Ba2B5O9(OH) [P21/c] / HSE / theoretical least direct gap: 6.60 eV / theoretical band gap with spin-orbit coupling: 6.59 eV
KBaPSe4 [Pnma] / HSE / theoretical least direct gap: 2.05 eV / theoretical band gap with spin-orbit coupling: 2.05 eV
Ba2ZrWO6 [I4/mmm] / HSE / theoretical least direct gap: 0.49 eV
C6H4MoN6O8Zn2 [I-42m] / HSE / theoretical least direct gap: 3.51 eV / theoretical band gap with spin-orbit coupling: 3.51 eV